{"compound": "PbBrCl", "space_group": "P4/nmm", "method": "GGA-PBEsol", "unit cell volume [Å³]": 171.2, "number of formula units Z": 2}
{"compound": "Mo2S2SeTe", "space_group": "Cm", "method": "rVV10", "unit-cell volume (12 atoms) [Å³]": 251.6, "volume per atom [Å³]": 20.97}
{"compound": "SnSSe", "space_group": "Pmn21", "method": "rev-vdW-DF2", "unit cell volume (Z = 4) [Å³]": 302.9}
{"compound": "CdGa4As4S", "space_group": "I-4", "method": "r²SCAN", "cell volume V (Z = 2) [Å³]": 466.6, "volume per atom [Å³]": 23.33}
{"compound": "UNi2Al3", "space_group": "P6/mmm", "method": "r²SCAN", "unit cell volume [Å³]": 93.96, "number of formula units Z": 1, "volume per atom [Å³]": 15.66}
{"compound": "ScGaN2", "space_group": "P3m1", "method": "r²SCAN", "volume of the unit cell (4 atoms) [Å³]": 46.80}
{"compound": "H4CoNBr3", "space_group": "P63", "method": "r²SCAN", "unit-cell volume [Å³]": 299.4, "number of atoms in the cell": 18, "volume per atom [Å³]": 16.63}
{"compound": "AgZn5", "space_group": "Cmmm", "method": "DFT-LDA", "unit cell volume (Z = 2) [Å³]": 160.6, "volume per atom [Å³]": 13.39}
{"compound": "BaTl2Te4", "space_group": "P4/nbm", "method": "r2SCAN+D3(BJ)-ATM", "unit cell volume [Å³]": 535.2, "number of atoms in the cell": 14, "volume per atom [Å³]": 38.23}
{"compound": "Sn3Ge5Si4C4", "space_group": "Cm", "method": "GGA-PBEsol", "unit cell volume [Å³]": 525.8, "number of formula units Z": 2, "volume per atom [Å³]": 16.43}
{"compound": "Fe3Ir2", "space_group": "C2/m", "method": "r²SCAN", "volume of the unit cell (10 atoms) [Å³]": 130.1}
{"compound": "CoNiSi4", "space_group": "P4/mmm", "method": "GGA-PBEsol", "volume of the unit cell [Å³]": 75.87, "number of atoms in the cell": 6}
{"compound": "CaIr2SiSn", "space_group": "I4mm", "method": "HSE", "unit cell volume (10 atoms) [Å³]": 189.0}
{"compound": "TaNb2WO6", "space_group": "R3", "method": "r2SCAN+D3(BJ)-ATM", "volume of the conventional unit cell (hexagonal axes) [Å³]": 336.7, "number of atoms in the cell": 30, "volume per atom [Å³]": 11.22}
{"compound": "Y2NiGa", "space_group": "P4/mmm", "method": "SevenNet-l3i5 (machine-learned potential)", "cell volume V (Z = 1) [Å³]": 85.08, "volume per atom [Å³]": 21.27}
{"compound": "CsNaCd2Sb2", "space_group": "C2/m", "method": "GGA-PBEsol", "volume of the conventional unit cell [Å³]": 377.9, "number of formula units Z": 2}
{"compound": "ZrPo", "space_group": "P63/mmc", "method": "PET-MAD-S 1.6 (machine-learned potential)", "volume of the unit cell (Z = 2) [Å³]": 103.6, "volume per atom [Å³]": 25.89}
{"compound": "Nd2Zr2O7", "space_group": "Fd-3m", "method": "vdW-DF-cx", "volume of the unit cell (88 atoms) [Å³]": 1214}
{"compound": "KAg3Ge4Si3S12", "space_group": "P-43n", "method": "r2SCAN+rVV10", "unit cell volume [Å³]": 1019, "number of formula units Z": 2}
{"compound": "Hf2PtNiSi2", "space_group": "R3m", "method": "PET-OMat-S (machine-learned potential)", "conventional cell volume (hexagonal axes, Z = 3) [Å³]": 314.1, "volume per atom [Å³]": 17.45}
{"compound": "NdCuS2", "space_group": "P21/c", "method": "HSE", "cell volume V [Å³]": 319.8, "number of atoms in the cell": 16}
{"compound": "SnAs2CSe5", "space_group": "P3m1", "method": "rev-vdW-DF2", "volume of the unit cell (9 atoms) [Å³]": 193.8}
{"compound": "HgBe4Te5", "space_group": "P-4m2", "method": "r2SCAN+rVV10", "conventional cell volume [Å³]": 492.2, "number of atoms in the cell": 20, "volume per atom [Å³]": 24.61}
{"compound": "Rb3SeF", "space_group": "Pm-3m", "method": "r2SCAN+rVV10", "cell volume [Å³]": 151.0, "number of formula units Z": 1, "volume per atom [Å³]": 30.20}